Computed values

crystal, space group, system, method, mean lattice thermal conductivity with one isotope of each element at 300 K by the Boltzmann equation in HSE06 [W/(m K)], share of the heat-carrying phonons' scattering that is by four-phonon collisions at 300 K by the Boltzmann equation in HSE06 [%], free path beyond which half of the heat is carried at 300 K by the Boltzmann equation in HSE06 [nm]
WBSe3, R3m, temperature: 300, HSE06+D3, 93.18, 2.6, 169.1